r²SCAN+rVV10 predicts that BiGaSe3 [Ama2, no. 40] has an electron mass within layers of 0.28 m_e, an electron density of states mass of 0.26 m_e, an effective density of conduction states at 300 K of 3.4e+18 per cm³, a distance to the next conduction band of 0.33 eV, a hole mass of 1.2 m_e and a hole mass within layers of 1.0 m_e.
r²SCAN+rVV10 gives HgTaI6 [C2/m, no. 12] an electron mass within layers of 0.23 m_e, an electron density of states mass of 2.8 m_e, an effective density of conduction states at 300 K of 1.2e+20 per cm³, a distance to the next conduction band of its spin of 0.33 eV, a hole mass of 0.34 m_e and a hole mass within layers of 0.23 m_e.
r²SCAN+rVV10 gives HAs2PO6 [P21/c, no. 14] an electron mass within layers of 2.1 m_e, an electron density of states mass of 2.3 m_e, an effective density of conduction states at 300 K of 9e+19 per cm³, a distance to the next conduction band of 0.00 eV, a hole mass of 1.9 m_e and a hole mass within layers of 2.3 m_e.
r²SCAN+rVV10 gives WO(SO4)2 [P21/c, no. 14] an electron mass within layers of 9.8 m_e, an electron density of states mass of 11 m_e, an effective density of conduction states at 300 K of 9.4e+20 per cm³, a distance to the next conduction band of 0.00 eV, a hole mass of 27 m_e and a hole mass within layers of 33 m_e.
r²SCAN+U+rVV10 gives Cr2O2BrF [Pmm2, no. 25] an electron mass within layers of 1.5 m_e, an electron density of states mass of 2.5 m_e, an effective density of conduction states at 300 K of 1e+20 per cm³, a distance to the next conduction band of its spin of 0.08 eV, a distance to the conduction bottom of the other spin of 0.87 eV and a hole mass of 1.4 m_e.
r²SCAN+U+rVV10 predicts that CoSnBr6 [C2/c, no. 15] has an electron mass within layers of 2.0 m_e, an electron density of states mass of 4.7 m_e, an effective density of conduction states at 300 K of 2.6e+20 per cm³, a distance to the next conduction band of its spin of 0.09 eV, a hole mass of 4.2 m_e and a hole mass within layers of 2.9 m_e.
r²SCAN+rVV10 predicts that CaGeCl4 [C2, no. 5] has an electron mass within layers of 0.62 m_e, an electron density of states mass of 1.2 m_e, an effective density of conduction states at 300 K of 3.2e+19 per cm³, a distance to the next conduction band of 0.80 eV, a hole mass of 1.6 m_e and a hole mass within layers of 1.2 m_e.
r²SCAN+rVV10 predicts that C12H10CdCl2N2O6 [P21/c] has an electron mass within layers of 7.1 m_e, an electron density of states mass of 5.4 m_e, an effective density of conduction states at 300 K of 3.2e+20 per cm³, a distance to the next conduction band of 0.00 eV, a hole mass of 2.2 m_e and a hole mass within layers of 1.5 m_e.